We ran r2SCAN+U on BiCo₄Cu₃O₁₂ (space group Im3̄, #204) and found that its cell volume is 363.6 Å³ and its number of atoms in the cell is 40.
We ran r²SCAN on NiAs-type STi and found that its cell volume (4 atoms) is 59.31 Å³.